Within r2SCAN meta-GGA, AlCu2NiSc4 (R-3m) is found to have a Sc-3d N(EF) per eV per Sc atom of 0.84, a Ni-3d N(EF) per eV per Ni atom of 0.33, a Cu-3d N(EF) per eV per Cu atom of 0.13 and an Al-3p N(EF) per eV per Al atom of 0.40.

Within PBE0-1/3, Cd3MgTeSe3 (R3m) is found to have a cell volume per atom of 30 Å3/atom.

Within DD-RSH-CAM, a nitrogen monovacancy in C6H7N3O3 (P212121) (on the 4a site, fractional coordinates 0.19, 0.93, 0.87) is found to have a trap level Et − Ev (+/0) of 2.20 eV, a trap depth Ec − Et (+/0) of 5.64 eV, a trap level Et − Ev (0/−) of 5.40 eV and a trap depth Ec − Et (0/−) of 2.44 eV.

Within GW (G0W0@r2SCAN), BeMgSi2As4 (I-4) is found to have a theoretical minimum direct band gap of 2.07 eV, a quasiparticle residue at the top of the valence band of 0.78, a Z(CBM) of 0.79, a theoretical Eg^SOC of 1.98 eV and a theoretical minimum direct band gap with spin-orbit coupling of 1.98 eV.

CaEuCN2Cl2 (Cm) was studied in r2SCAN meta-GGA, where its Eu NQCC (absolute value) equals 93.8 MHz, its highest Eu NQR frequency equals 28.1 MHz, its principal EFG component Vzz at the C site equals -4.22 ×10²¹ V/m² and its carbon electric field gradient (EFG) asymmetry parameter equals 0.04.

Within r2SCAN+rVV10, CrTeS4 (P2/m) (at 300 K) is found to have a median vg of heat-carrying phonons along the κ_max direction of 2.7 km/s and a median phonon scattering time for heat-carrying modes in the direction of best heat conduction of 14 ps.

barium uranate(IV) (BaUO3) (Imma) was studied in r2SCAN+U, where its cell volume per atom equals 17 Å3/atom.

ZnMgSe2 (P-4m2) (at 2 GPa) was studied in DFT (PBEsol), where its cell volume per atom equals 23 Å3/atom.

NbPt3 (P21/m) was studied in r2SCAN meta-GGA, where its C46 equals -10.8 GPa.

Within MS0, WV2CrN4 (P-6m2) (ordered P-6m2 structure with 18% unlike-atom pairs) is found to have a theoretical band gap of 0.0 eV.

Fr2NaGdBr6 (Fm-3m) was studied in r2SCAN+rVV10 shifted to the HSE06 gap, where its refractive index in the long-wavelength limit equals 1.73, its high-frequency dielectric constant equals 2.99, its index of refraction n for 589 nm light equals 1.76, its Vd equals 42, its E_onset (direct absorption, α = 1/μm) equals 5.35 eV and its theoretical absorption onset relative to the band gap equals 0.07 eV.

Within HSE06+SOC, osmium disilicide (OsSi2) (C2/m) is found to have a Seebeck coefficient at zero doping and T = 300 K of 118 μV K⁻¹, a Seebeck coefficient at zero doping and T = 600 K of 77 μV K⁻¹ and a Seebeck coefficient at zero doping and T = 900 K of 61 μV K⁻¹.